Calculated properties

NaBrF2 [P6_3/mmc]
functional: HSE06+BSE
binding energy E_bind of the lowest momentum-direct exciton: 2.680 eV

ordered BeSe0.5S0.5 [I-42d], P(S) defect
functional: HSE06
(0/+) charge transition level above the VBM: 0.17 eV
(0/+) charge transition level below the CBM: 3.53 eV
(−/0) charge transition level above the VBM: 0.97 eV
(−/0) charge transition level below the CBM: 2.73 eV

SrAu2Ga [R-3m]
functional: r2SCAN
interband ε_2 at 3 eV: 5.6
interband ε_2 at 5 eV: 4.4

Zn2GaAl [Pmma]
functional: r2SCAN
heat of formation: 0.06 eV/atom

CrOSe [C2/m]
functional: HSE06
calculated energy gap: 1.83 eV

YAlSe3 [Ama2]
functional: r2SCAN+rVV10
hydrostatic bulk modulus: 18.9 GPa

Cs3RhF7 [P4/mbm]
functional: r2SCAN
hole eff. mass (c direction): 27 m0

Fe7Co2 [P-3m1], biaxially strained by +0.5% in the (0001) plane
functional: optPBE-vdW
total magnetic moment per atom: 2.34 μ_B/atom

HfSiO4 [I41/amd], Al on Si's site next to P on Si's site
functional: r2SCAN
binding energy E_b (positive if bound) for Al(Si) (q = 0) + P(Si) (q = +1) → (Al(Si)–P(Si)) (q = +1): 0.03 eV
binding energy E_b (positive if bound) for Al(Si) (q = -1) + P(Si) (q = +1) → (Al(Si)–P(Si)) (q = 0): 0.28 eV

Ag2HgSnTe2S2 [C2], electrons as charge carriers
functional: r2SCAN + SOC
remark: The undoped crystal's own electrons and holes change the coefficient by 10 μV/K or more up to 10¹⁸ per cm³ at 600 K and up to 10¹⁹ at 900 K, and the second set's often at heavier doping and lower temperature too. Those values hang on the gap, and on giving electrons and holes the same relaxation time. r2SCAN usually makes a gap too narrow. HSE06 gives these bands a gap of 0.58 eV
peak τ-scaled power factor σS²/τ at 300 K under the constraint abs(S) ≥ 100 μV K⁻¹: 0.95 ×10¹⁰ W/(m K² s)
peak τ-scaled power factor σS²/τ at 600 K under the constraint abs(S) ≥ 100 μV K⁻¹: 3.0 ×10¹⁰ W/(m K² s)

Ca3Fe2Pd2As4 [C2/m], double counting: fixed, bands: r2scan, kelvin: 600
functional: r2SCAN+DMFT at 600 K with a fixed double counting
magnetic-ion contribution to the states at the poorer edge of the DMFT gap (0 if there is no gap or a wide band sets it): 0.00 %

Ca2Au5Zn4 [Immm]
functional: r2SCAN
DOS at the Fermi level (SOC included): 0.33 per eV per atom

Pd9CuSb2 [P4/mmm]
functional: r2SCAN
Pd 4d PDOS at E_F (states/eV/Pd atom): 0.61
Cu 3d PDOS at E_F (states/eV/Cu atom): 0.24
Sb 5s PDOS at E_F (states/eV/Sb atom): 0.066
Sb 5p PDOS at E_F (states/eV/Sb atom): 0.22

Pd5Zn2In [I4/mmm]
functional: r2SCAN
4d-projected electron count per Pd site in the occupied bands: 9.5
DOS-weighted average of E − E_F over occupied Pd 4d states: -2.93 eV
3d-projected electron count per Zn site in the occupied bands: 10
DOS-weighted average of E − E_F over occupied Zn 3d states: -7.39 eV
5s-projected electron count per In site in the occupied bands: 1.2
DOS-weighted average of E − E_F over occupied In 5s states: -6.08 eV

Cu4Te2SeS [I-42m]
functional: r2SCAN
3d-projected electron count per Cu site in the occupied bands: 9.6
DOS-weighted average of E − E_F over occupied Cu 3d states: -2.69 eV
5s-projected electron count per Te site in the occupied bands: 1.8
DOS-weighted average of E − E_F over occupied Te 5s states: -11.45 eV
5p-projected electron count per Te site in the occupied bands: 4.4
DOS-weighted average of E − E_F over occupied Te 5p states: -2.96 eV

BaI2·2H2O [C2/c]
functional: r2SCAN
shear modulus of elasticity: 11 GPa
modulus of elasticity in tension: 28 GPa

Mg6InBi [P4/mmm]
functional: r2SCAN
V_zz at the In nucleus: -1.90 ×10²¹ V/m²
asymmetry parameter of the electric field gradient at In: 0.00
magnitude of C_Q(In): 35.4 MHz
maximum indium nuclear quadrupole resonance (NQR) frequency: 5.90 MHz
V_zz at the Bi nucleus: 3.36 ×10²¹ V/m²
asymmetry parameter of the electric field gradient at Bi: 0.00

ZrPt6Zn5 [Cmmm]
functional: r2SCAN
shear modulus of elasticity: 69.4 GPa
modulus of elasticity in tension: 186 GPa
Poisson ratio: 0.34
mass per unit volume: 14.8 g cm⁻³
hydrostatic bulk modulus: 193 GPa
universal anisotropy factor A_U: 0.45

MnAl2Sb2(PO4)6 [R-3]
functional: r2SCAN+U
bulk modulus K: 90 GPa

cubic rubidium selenide, (1 1 1) face, Rb-terminated, with Se beneath, from the bulk band edges
functional: r2SCAN+rVV10
E_vac − E_CBM: 1.10 eV

WSi [P4/nmm], +2% uniaxial deformation along [100]
functional: HSE06
lowest optical phonon frequency at Γ (imaginary shown as negative): 172.6 1/cm

tetragonal YBa2Cu3O6 [P4/mmm]
functional: PBEsol
heat of formation: -2.01 eV/atom

AgZn3InS5 [P1]
functional: r2SCAN
remark: signs depend on the cell's orientation
second-order NLO tensor element d23: 0.35 pm/V
second-order NLO tensor element d22: 0.33 pm/V
second-order NLO tensor element d14: 0.10 pm/V
second-order NLO tensor element d16: 0.08 pm/V

Sn2BiSbSe5 [Cm]
functional: TM
remark: doubtful: it includes the strain energy of another functional's geometry
heat of formation: -0.35 eV/atom